First-principles data

Q: What does BLYP give for chalcopyrite CuAlSe$_2$?
A: The cell volume V is 375.4 Å³ and the number of atoms in the cell is 16.

Q: What does DFT-LDA give for SrPdIn2Ga2 (space group Cmc21)?
A: The cell volume V is 506.9 Å³ and the number of atoms in the cell is 24.

Task: estimate the r²SCAN result for ZnZrNb$_2$O$_8$ (space group P2).
Answer: cell volume V 139.8 Å³ and number of formula units Z 1

Q: What does HSE give for PbTe7S8O32 (space group P1)?
A: The cell volume V is 742.1 Å³ and the number of formula units Z is 1.